Compound, Space group, Case, Method, Remark, Result
La₃CuAl₂O₉ (lanthanum copper aluminum oxide), "P3̄m1, #164", -, r2SCAN, -, electron effective mass 2.20 m_0
Y₅AsTe₄, "I4/mmm, #139", -, r²SCAN+rVV10, -, average Bader volume of Y 17.2 Å3; average Bader volume of As 36.0 Å3; average Bader volume of Te 39.7 Å3
Ba₆Rh₅O₁₅ (barium rhodium oxide), "R32, #155", -, r2SCAN, -, ΔE_hull 0.0 meV atom⁻¹; atomisation energy per atom 5.14 eV/atom; ρ_calc 6.70 g/cm^3
Y₂Co₂In₃ intermetallic, "C2/m, #12", -, r2SCAN, -, rigidity modulus 37.9 GPa; Young's modulus of elasticity 97.2 GPa; Poisson ratio 0.28; ρ_calc 7.18 g/cm^3; bulk modulus 73.2 GPa; elastic anisotropy index Aᵁ 0.42
Li₂InYSe₄ (lithium indium yttrium selenide), "P2/m, #10", -, PET-MAD-S 1.6 (machine-learned potential), -, bulk modulus B 43 GPa
Fe₄Ni₅Pd₂ intermetallic, "C2/m, #12", -, r2SCAN, -, magnetic moment per atom 1.46 Bohr magnetons per atom
Sb₂AsP₉, "P1, #1", -, rVV10, -, lowest zone-center optical phonon frequency (negative if imaginary) 55.85 cm^-1
YV₂Ru₂ intermetallic, "I4/mmm, #139", -, r2SCAN, "The state that began with all its spins parallel has lost its moments, and lies 3.1 meV per spin above this order in r2SCAN, which is far less than parallel spins do in the model. So its spins don't follow the model, and none of these values can be relied on", average vanadium spin moment with its induced spin polarisation included 0.41 μ_B
ZrAgGa intermetallic, "P6̄2m, #189", -, r2SCAN, -, rigidity modulus 62.7 GPa; Young's modulus of elasticity 161 GPa; Poisson ratio 0.28; ρ_calc 8.17 g/cm^3; bulk modulus 124 GPa; elastic anisotropy index Aᵁ 0.85
TiPdCuSn intermetallic, "F4̄3m, #216", -, r2SCAN, -, real relative permittivity (n² − k²) at 633 nm 4.6; imaginary part of the dielectric constant at a wavelength of 633 nm 14
Ba3NiON2, P4/mmm, -, r2SCAN, -, C11 106 GPa; C12 41.4 GPa; C13 44.2 GPa; C33 146 GPa; C44 21.4 GPa; C66 39.1 GPa
CaZnAl intermetallic, "Imm2, #44", -, r2SCAN, -, mean Bader charge on calcium atoms 1.33 e; mean Bader charge on zinc atoms -1.14 e; mean Bader charge on aluminum atoms -0.19 e
Ga₃AlP₄ (gallium aluminum phosphide), "P4̄3m, #215", -, r2SCAN, -, rigidity modulus 56 GPa; Young's modulus of elasticity 139 GPa
C₅FeO₅, "C2/c, #15", (001)-plane biaxial strain: +1%, G0W0+BSE, -, optical gap (lowest bright exciton) 3.783 eV; RI at 589 nm (incl. excitons) 1.706
ScPt2In, P4/mmm, -, r2SCAN, -, mean Bader charge on scandium atoms 1.70 e; mean Bader charge on platinum atoms -1.20 e; mean Bader charge on indium atoms 0.70 e
La₂Pt₂In intermetallic, "Cmmm, #65", -, r2SCAN, -, mean Bader charge on lanthanum atoms 1.52 e; mean Bader charge on platinum atoms -1.27 e; mean Bader charge on indium atoms -0.49 e
Mg3Nb2O8, Cmce, "Cl on O's site, site 8f at 0 0.0 0.24", r²SCAN with HSE06 band edges, further charges may be stable, unpaired electron count at charge +1 0.00; unpaired electron count at charge 0 1
CdHg₂ZnS₄ (cadmium mercury zinc sulfide), "Cm, #8", -0.5% [100] uniaxial strain, LDA, -, strain energy 0.131 meV atom⁻¹; uniaxial normal stress (compression negative) -0.355 GPa
CdZnTe₂ (cadmium zinc telluride), "P4̄m2, #115", -, r²SCAN and r²SCAN+rVV10, -, max. EO coefficient rij 5.28 pm/V; maximum n³r 113 pm/V; largest n³r divided by the dielectric constant along the field 10.7 pm/V
Mo₆SrSe₄S₄, "P1, #1", -, r2SCAN, "metallic, and in good metals electrons carry most of the heat", "Pugh's ratio B/G 2.07; longitudinal speed of sound 4.16 km/s; shear-wave speed cs 2.26 km/s; average speed of sound 2.52 km/s; T_Debye 273 K; κph,min 0.64 W/m·K"
BaSc2Ge3O10, P21/m, -, HSE06, -, calculated VBM–CBM gap 5.67 eV
C₁₀H₅BrF₆O₃S, "P1̄, #2", -, r²SCAN+rVV10, -, formation energy per atom -0.69 eV/atom
Sr₃ScAs₃ (strontium scandium arsenide), "Cmce, #64", -, r²SCAN+rVV10, -, formation energy per atom -1.40 eV/atom
Fe₂MoAl intermetallic, "Fm3̄m, #225", -, r2SCAN, -, formation energy per atom -0.11 eV/atom